First-principles data

crystal, space group, method, per-atom electron population of the occupied Rh(4d) states, "rhodium 4d band centre (filled states only, Fermi level at zero) [eV]", per-atom electron population of the occupied Ir(5d) states, "iridium 5d band centre (filled states only, Fermi level at zero) [eV]", per-atom electron population of the occupied Ge(4s) states, "germanium 4s band centre (filled states only, Fermi level at zero) [eV]"
Ge4IrRh, C2/c, DFT (r2SCAN), 8.4, -2.93, 8.1, -3.15, 1.4, -8.79